Q: What does r2SCAN+SOC give for electrons in SrIn2Se2S2 in Cccm?
A: The Seebeck coefficient (1e+18 cm⁻³ doping, 600 K) is -571 uV/K, the Seebeck coefficient (1e+19 cm⁻³ doping, 600 K) is -378 uV/K, the Seebeck coefficient (1e+20 cm⁻³ doping, 600 K) is -206 uV/K and the Seebeck coefficient (1e+21 cm⁻³ doping, 600 K) is -64 uV/K.

Q: What does r2SCAN+SOC give for positive charge carriers (holes) in ZnCdS2 in #33?
A: The Seebeck coefficient (1e+18 cm⁻³ doping, 600 K) is 679 uV/K, the Seebeck coefficient (1e+19 cm⁻³ doping, 600 K) is 481 uV/K, the Seebeck coefficient (1e+20 cm⁻³ doping, 600 K) is 288 uV/K and the Seebeck coefficient (1e+21 cm⁻³ doping, 600 K) is 120 uV/K.

Task: estimate the r2SCAN+SOC result for electrons as charge carriers in Sc2S3 in #2.
Answer: Seebeck coefficient (1e+18 cm⁻³ doping, 600 K) -703 uV/K, Seebeck coefficient (1e+19 cm⁻³ doping, 600 K) -504 uV/K, Seebeck coefficient (1e+20 cm⁻³ doping, 600 K) -306 uV/K and Seebeck coefficient (1e+21 cm⁻³ doping, 600 K) -113 uV/K

Q: What does HSE06+SOC give for electrons as charge carriers in MoAgO3F in #11?
A: The Seebeck coefficient (1e+18 cm⁻³ doping, 600 K) is -736 uV/K, the Seebeck coefficient (1e+19 cm⁻³ doping, 600 K) is -538 uV/K, the Seebeck coefficient (1e+20 cm⁻³ doping, 600 K) is -344 uV/K and the Seebeck coefficient (1e+21 cm⁻³ doping, 600 K) is -176 uV/K.

Task: estimate the HSE06+SOC result for electrons as charge carriers in double perovskite CaSr2TeO6.
Answer: Seebeck coefficient (1e+18 cm⁻³ doping, 600 K) -491 uV/K, Seebeck coefficient (1e+19 cm⁻³ doping, 600 K) -296 uV/K and Seebeck coefficient (1e+20 cm⁻³ doping, 600 K) -124 uV/K

Task: estimate the r2SCAN+SOC result for positive charge carriers (holes) in PdLa2BaO5 in #127.
Answer: Seebeck coefficient (1e+18 cm⁻³ doping, 600 K) 818 uV/K, Seebeck coefficient (1e+19 cm⁻³ doping, 600 K) 620 uV/K, Seebeck coefficient (1e+20 cm⁻³ doping, 600 K) 422 uV/K and Seebeck coefficient (1e+21 cm⁻³ doping, 600 K) 227 uV/K

Task: estimate the HSE result for positive charge carriers (holes) in CuDyOSe in #129.
Answer: Seebeck coefficient (1e+18 cm⁻³ doping, 600 K) 677 uV/K, Seebeck coefficient (1e+19 cm⁻³ doping, 600 K) 479 uV/K, Seebeck coefficient (1e+20 cm⁻³ doping, 600 K) 284 uV/K and Seebeck coefficient (1e+21 cm⁻³ doping, 600 K) 111 uV/K